tetragonal ZnAgPS4 in I-4, no. 82 by at 0 K, r²SCAN+rVV10 → largest clamped electro-optic coefficient 5.19 pm/V, clamped n³r along the optimal direction 66.8 pm/V, largest clamped electro-optic figure of merit n³r/ε with ε along the field 7.72 pm/V
Ca(SH)I in P63mc by at 0 K, r²SCAN+rVV10 → largest clamped electro-optic coefficient 4.16 pm/V, maximum clamped electro-optic figure of merit n³r 25.9 pm/V, maximum clamped electro-optic figure of merit n³r/ε (ε along the field) 5.31 pm/V
tetragonal AlInMgTe4 in I-4, no. 82 by at 0 K, r²SCAN → largest clamped electro-optic coefficient 5.53 pm/V, largest clamped electro-optic figure of merit n³r/ε with ε along the field 10.44 pm/V, clamped n³r along the optimal direction 100.0 pm/V
monoclinic tetraarsenic tetrasulfide (As4S4) in C2/c, no. 15 by at 0 K, the Pockels tensor → largest clamped electro-optic coefficient 0.00 pm/V, maximum clamped electro-optic figure of merit n³r/ε (ε along the field) 0.00 pm/V, maximum clamped electro-optic figure of merit n³r 0.00 pm/V